Computed values

## trigonal B2 F2 O3 Sn1 (space group P31m, #157)
PBE results
M_tot per f.u.: 0.00 μ_B

## trigonal Ni1 Np1 O6 Pd1 (space group P-31c, #163)
r2SCAN+U results
magnetic moment: 3.00 μB per formula unit

## monoclinic I4 K1 Mn1 Na1 (space group P21/m, #11)
r2SCAN+U+rVV10 results
net magnetic moment: 0.00 μB per formula unit

## cubic Ag1 Ni1 (space group Pm-3m, #221)
HSE06 results
total magnetic moment: 0.22 μB per formula unit